Compound; Space group; Theory; Mean atomic spin moment of molybdenum including its induced spin density [Bohr magnetons]
MoSb4O12; I4/mmm; r²SCAN+U; 2